At the DFT (PBEsol) level, SnSi2Ge3 (space group Cm) ((001) biaxial strain, ε∥ = +2%, ε⊥ = 0) shows a lowest q = 0 optical phonon frequency ν_opt (minus sign if imaginary) of 66.38 cm⁻¹.
At the r2SCAN meta-GGA level, La5Au2 (space group C2/c) shows a net spin moment of 0.0 Bohr magnetons per atom.
According to rVV10, Ge3H12AlN (space group R3m) has an elastic stiffness constant C44 of 5.26 GPa.
According to r2SCAN meta-GGA, Fe_i migration in ordered ferroelectric Hf0.5Zr0.5O2 (+3 charge state, unpaired electrons: 1) (remark: If the spin changes on the way, to 3 unpaired electrons, the barrier in r2SCAN in the smaller cell could be as low as 2.37 eV; If the spin changes on the way, to 5 unpaired electrons, the barrier in r2SCAN could be as low as 2.23 eV; If the spin changes on the way, to 5 unpaired electrons, the barrier in HSE06 could be as low as 2.06 eV) has a migration barrier Em in the [1 0 0] direction of 3.12 eV and an activation barrier for migration along the (0 1 0) plane (upper bound) of 3.44 eV.